Computed values

According to r2SCAN, Ba(OH)F in Pmn21 has an EFG V_zz (F) of 0.76 ×10²¹ V/m² and an EFG asymmetry parameter η at the F site of 0.02.